DFT results

triclinic Pu2Li3Cl8 [P-1]; r2SCAN; electron density-of-states effective mass 17 m0; effective density of states at the conduction band edge at room temperature 1.8e+21 cm^-3; CB1–CB2 separation within the CBM spin channel 0.29 eV; energy separation to the opposite-spin conduction band minimum 1.91 eV; density of states effective mass of holes 17 m0; effective valence band density of states (300 K) 1.8e+21 cm^-3